Compound	Symmetry	Functional	Result
CdLu2O4	Fd-3m, #227	DFT-r2SCAN	unit cell volume (56 atoms) 824.9 Å³
Y2ScAlGa4N8	C2/m	DFT-PBEsol	unit-cell volume 348.8 Å³; number of formula units Z 2
Ba3Ge3Pb2SiSr3	C2, #5	SevenNet-0 (machine-learned potential)	volume of the conventional unit cell (24 atoms) 836.0 Å³
Ga2Se2Te	R-3m, #166	PBE+D3(BJ)	unit cell volume (hexagonal axes, Z = 3) 347.0 Å³
Mo2SSeTe2	Cm, #8	r²SCAN+D3(BJ)	conventional cell volume (12 atoms) 268.1 Å³
zinc-blende CdTe	-	PET-OMAD-S (machine-learned potential)	unit-cell volume 274.1 Å³; number of formula units Z 4; volume per atom 34.27 Å³
IrSe2	Pa-3	HSE12+SOC	unit-cell volume (12 atoms) 216.1 Å³; volume per atom 18.01 Å³
Na4O3Rb2	P-3m1, #164	r²SCAN+rVV10	unit cell volume 162.6 Å³; number of atoms in the cell 9; volume per atom 18.07 Å³
Sc5Sn3	P6_3/mcm, #193	RPBE	volume of the unit cell 388.6 Å³; number of atoms in the cell 16
C5H5FBrN	P2_1/m, #11	r²SCAN+D3(BJ)	cell volume V 315.2 Å³; number of atoms in the cell 26
GeHgMg2	Fm-3m, #225	SOGGA11-X	unit cell volume 328.3 Å³; number of formula units Z 4
AgAl2AsTe2	I-4m2, #119	DFT-r2SCAN	unit cell volume (Z = 2) 334.6 Å³
CoCs2S3	C2/m, #12	DFT-r2SCAN	unit cell volume (24 atoms) 795.1 Å³
AgRh2Ru	P4/mmm, #123	SCAN	volume of the conventional unit cell 57.41 Å³; number of atoms in the cell 4; volume per atom 14.35 Å³
Al3Ta2	C2/m, #12	DFT-r2SCAN	cell volume V (10 atoms) 164.1 Å³; volume per atom 16.41 Å³
C7H13BF3N	P2_1/m, #11	r²SCAN+rVV10	unit cell volume 382.0 Å³; number of atoms in the cell 50